Calculated properties

[r2SCAN] Lu2MnS4 (Fd-3m): per-axis rms displacement of Lu atoms from equilibrium at 0 K = 0.035 Å, per-axis rms displacement of Mn atoms from equilibrium at 0 K = 0.048 Å, per-axis rms displacement of S atoms from equilibrium at 0 K = 0.051 Å
[r2SCAN] MnFe4SiB2 (I4/mcm) (remark: metallic, and in good metals electrons carry most of the heat): B/G ratio = 1.62, longitudinal elastic wave velocity (vl) = 7.39 km/s, transverse sound velocity = 4.30 km/s, average elastic wave velocity vm = 4.77 km/s, characteristic Debye temperature Θ = 662 K, minimum lattice thermal conductivity = 1.9 W/m-K
[r2SCAN] LaAgAl6 (P4/mmm): K0 = 78 GPa
[r2SCAN+rVV10] InGaAs2(100) [zincblende (110)]/CdSnP2(110): ideal work of adhesion = 1.59 J m⁻², smallest atom-to-atom distance between the two slabs = 2.34 Å, interface dipole energy = 0.05 eV
[r2SCAN+U] CoPtRuO6 (P-31c), at 600 K: cubic-to-harmonic force ratio in percent at classical thermal displacements = 21, 100 × τ_4ph⁻¹/τ_total⁻¹ for heat-carrying modes = 7, percentage of lattice thermal conductivity from wave-like tunnelling = 9
[r2SCANh] Cd4AsP7 (P2) (remark: doubtful: it includes the strain energy of another functional's geometry): CdAs2–CdP2 mixing energy (I4122 endmembers as reference) = 6.801 meV atom⁻¹
[HSE06+D3] AlS2 (P-1): K0 = 18 GPa
[HSE06] SrMgSi (Pnma): theoretical band-gap energy = 0.36 eV
[vdW-DF3-opt2] Rb2AgPS4 (P-1), neutral point defect Vac_S (site 2 of 4), 32-atom cell, from the pure elements (remark: doubtful: it includes the strain energy of another functional's geometry): formation energy = 1.58 eV
[r2SCAN] Sr7Hf(BO3)6 (R-3), no spin: shear modulus = 39.1 GPa, Young's modulus E = 89.9 GPa
[r2SCAN] YSc2In2N5 (Cm): min. optical phonon freq. at Γ (imag. as negative) = 119.7 cm-1, average ε∞ = 8.380, static refractive index n(0) averaged over directions = 2.895
[PBE0] CsSbO3 (C2/m): high-frequency dielectric constant ε∞ = 3.24, lowest zone-centre optical mode frequency = 39 cm-1, maximum zone-center phonon frequency with LO-TO splitting = 841 cm-1